Simulation summary

According to MACE-MPA-0 (machine-learned potential), Ag2BiAsSnS6 in P312, no. 149 has a unit cell volume (Z = 1) of 247.3 Å³ and a volume per atom of 22.49 Å³.
At the r²SCAN level, La2Ir2GeSi in P4mm, no. 99 shows a unit cell volume of 133.0 Å³ and a number of formula units Z of 1.
At the r²SCAN level, ZrTaW2Si8 in C222 shows a unit cell volume of 348.1 Å³ and a number of formula units Z of 2.
At the SevenNet-0 (machine-learned potential) level, stannite Ag2ZnGeS4 shows a unit cell volume of 354.1 Å³ and a number of atoms in the cell of 16.
At the PBEsol level, NiCuZnAl in P4mm, no. 99 shows a unit cell volume (Z = 1) of 48.29 Å³.
At the PBEsol level, Zr2WAu in Fm-3m, no. 225 shows a unit cell volume (Z = 4) of 297.6 Å³.
According to PBEsol, InB2As3 in Imm2, no. 44 has a unit cell volume (12 atoms) of 209.6 Å³ and a volume per atom of 17.46 Å³.
At the PBEsol level, pyrite-type ZnSe2 in Pa-3 shows a unit cell volume (Z = 4) of 243.3 Å³ and a volume per atom of 20.28 Å³.
At the HSE12 level, MgNi2AsP in Fmm2, no. 42 shows a unit cell volume (Z = 4) of 280.5 Å³.
At the r²SCAN+rVV10 level, AgBiSBr2 in Cmcm, no. 63 shows a unit cell volume of 516.4 Å³, a number of atoms in the cell of 20 and a volume per atom of 25.82 Å³.
According to PET-OMat-S (machine-learned potential), InGaPBi in R3m, no. 160 has a unit cell volume (hexagonal axes) of 357.2 Å³ and a number of formula units Z of 3.
At the r²SCAN+rVV10 level, ZnBeTe2 in P-4m2 shows a unit cell volume of 100.8 Å³, a number of atoms in the cell of 4 and a volume per atom of 25.19 Å³.
At the PW91 level, NiAs-type SnCu shows a unit cell volume (4 atoms) of 77.43 Å³.
At the r²SCAN level, Ag4Cl3F2 in C2/c, no. 15 shows a unit cell volume of 743.4 Å³ and a number of atoms in the cell of 36.
At the MACE-MPA-0 (machine-learned potential) level, LiAg3O2 in Amm2, no. 38 shows a unit cell volume of 176.5 Å³, a number of atoms in the cell of 12 and a volume per atom of 14.71 Å³.
According to OFR2, Hf3Ge2 in P4/mbm, no. 127 has a unit cell volume of 184.2 Å³, a number of formula units Z of 2 and a volume per atom of 18.42 Å³.
According to r²SCAN, PbGe4O9 in C2 has a unit cell volume of 357.0 Å³ and a number of atoms in the cell of 28.
At the r²SCAN level, TiGeO4 in P2_12_12, no. 18 shows a unit cell volume of 116.0 Å³ and a number of atoms in the cell of 12.
At the r²SCAN level, Ac3O4Br in P4/mmm, no. 123 shows a unit cell volume (Z = 1) of 177.0 Å³.
At the rVV10 level, ZrSnS2Se2 in Cm, no. 8 shows a unit cell volume (12 atoms) of 306.1 Å³ and a volume per atom of 25.51 Å³.
At the r²SCAN level, BaMg2PAs in P3m1 shows a unit cell volume (5 atoms) of 130.0 Å³ and a volume per atom of 25.99 Å³.
According to PBE+D3(BJ), In2SbP in P4mm, no. 99 has a unit cell volume of 98.70 Å³, a number of formula units Z of 1 and a volume per atom of 24.68 Å³.
At the r²SCAN level, In2HfO5 in P2_1/c, no. 14 shows a unit cell volume (32 atoms) of 405.8 Å³ and a volume per atom of 12.68 Å³.
At the r²SCAN level, Hf4Ti2SiGe3 in Amm2, no. 38 shows a unit cell volume of 353.9 Å³, a number of formula units Z of 2 and a volume per atom of 17.70 Å³.